tetragonal barium molybdate(VI) by GGA-PBEsol => unit cell volume (Z = 4) 392.1 Å³
ilmenite FeTiO3 (R-3) by r2SCAN+rVV10 => volume of the conventional unit cell (hexagonal axes) 305.4 Å³, number of atoms in the cell 30
CoFe4 (P-3m1) by MACE-MPA-0 (machine-learned potential) => unit-cell volume (10 atoms) 116.1 Å³
stannite HgCu2GeS4 by GGA-PBEsol => volume of the unit cell (Z = 2) 311.4 Å³
C11H11N3O4 (P-1) by r2SCAN+rVV10 => unit-cell volume (58 atoms) 501.1 Å³
Ca2Si5N8 (Pmn21) by HSE => volume of the unit cell 353.7 Å³, number of formula units Z 2
Rb2NaLaF6 (I4/m) by r²SCAN => unit cell volume (20 atoms) 372.7 Å³
NiLi2Cl6 (P-31m) by r2SCAN+rVV10 => unit cell volume (9 atoms) 168.0 Å³
VUO5F (C2/m) by r²SCAN => unit cell volume 977.3 Å³, number of formula units Z 8
ZnBaSi (P-6m2) by r²SCAN => volume of the conventional unit cell 80.19 Å³, number of formula units Z 1
Ge10SiC (Cm) by PET-OMAD-S (machine-learned potential) => unit cell volume (24 atoms) 489.9 Å³
Au2Al2SeS3 (C2) by PBEsol+D3 => cell volume V (16 atoms) 320.1 Å³
Al2PtIrMg4 (P-6m2) by PET-OMAD-S (machine-learned potential) => cell volume V 139.6 Å³, number of formula units Z 1, volume per atom 17.45 Å³
Nb4O9(O2) (P1) by r²SCAN => conventional cell volume 197.4 Å³, number of atoms in the cell 15
Hg2Cd2S3Se (Pmm2) by LDA => unit cell volume (8 atoms) 202.9 Å³
RhNiAl2 (P4/mmm) by optB86b-vdW => cell volume 50.70 Å³, number of formula units Z 1, volume per atom 12.68 Å³
TiNbSiGe (Pmmm) by GGA-PBEsol => unit cell volume (Z = 1) 62.78 Å³
yttrium hypocarbide (Y2C) (R-3m) by LDA => cell volume (hexagonal axes) 194.8 Å³, number of formula units Z 3
HgSe (Cmc21) by SevenNet-0+D3(BJ) (machine-learned potential) => cell volume V (8 atoms) 237.0 Å³
Li6Sr3Nb2O11 (Pmma) by r²SCAN => unit-cell volume 511.3 Å³, number of formula units Z 2, volume per atom 11.62 Å³
SrCuO2 (Cmcm) by r2SCAN+U => unit cell volume (16 atoms) 228.3 Å³, volume per atom 14.27 Å³
MoIrNi (P21/m) by GGA-PBEsol => volume of the unit cell 79.30 Å³, number of formula units Z 2
HfAg2Cl4F2 (Fmmm) by r²SCAN => unit cell volume 928.4 Å³, number of atoms in the cell 36
Pd4Se (P-42_1c) by OFR2 => unit cell volume 155.4 Å³, number of formula units Z 2
AlGaSb2 (P-4m2) by r²SCAN => unit cell volume 116.6 Å³, number of atoms in the cell 4
C14H4S12 (P2_1) by r2SCAN+D3(BJ) => unit cell volume 949.2 Å³, number of atoms in the cell 60, volume per atom 15.82 Å³
Pt3PdS4 (P4_2/m) by r²SCAN => cell volume 274.6 Å³, number of atoms in the cell 16
Mn2Pa (Cmcm) by r²SCAN => unit-cell volume 421.2 Å³, number of formula units Z 8, volume per atom 17.55 Å³
V4FeO4 (I4/m) by r²SCAN => unit cell volume 185.6 Å³, number of formula units Z 2
Pb2Si2GeC3 (Amm2) by vdW-DF2 => unit cell volume 310.5 Å³, number of atoms in the cell 16
Mo4W (I4/m) by LDA => cell volume 151.1 Å³, number of formula units Z 2
TiCrCO (Cm) by GGA-PBEsol => unit cell volume (Z = 2) 74.66 Å³